DFT results

Tl3TaSe4 (I-43m) by r²SCAN and r²SCAN+rVV10 (remark: signs depend on the cell's orientation) => electronic term of the EO tensor element r41 -1.00 pm/V
BaV4O9 (P2/c) by r²SCAN+U => calculated electronic band gap 1.14 eV
La2NiCu3Sn4 (P-4m2) by DFT-r2SCAN => bare plasma frequency ωpl 4.12 eV, vF,rms 5.39 ×10⁵ m/s, bulk resistivity × electron mean free path 16.5 ×10⁻¹⁶ Ω m², ħω_p,min 3.11 eV, maximum plasma energy ħω_p 4.54 eV, best-axis ρλ 13.7 ×10⁻¹⁶ Ω m²
Al3P2As (I-4m2), -0.5% biaxial strain in the (110) plane by DFT-PBEsol => softest optical mode frequency at q = 0 (negative if unstable) 100.6 cm⁻¹, lattice thermal conductivity at room temperature, averaged over x, y and z 41.58 W m⁻¹ K⁻¹, phonon thermal conductivity perpendicular to the c-axis at room temperature 47.17 W m⁻¹ K⁻¹, mean phonon thermal conductivity κph at room temperature, excluding phonon-isotope scattering 41.58 W m⁻¹ K⁻¹